Simulation summary

Calculations on amorphous IGTO (In:Sn:Ga = 53:34:13) with r2SCAN+rVV10 (remark: a learned potential made the glass; this method failed its lab check; its conductivities tend to be low) yield a κAF at 100 K of 0.433 W/m-K, a κAF at 150 K of 0.571 W/m-K, a κAF at 200 K of 0.668 W/m-K, a κAF at 250 K of 0.736 W/m-K, a κAF at 400 K of 0.841 W/m-K and a κAF at 500 K of 0.872 W/m-K.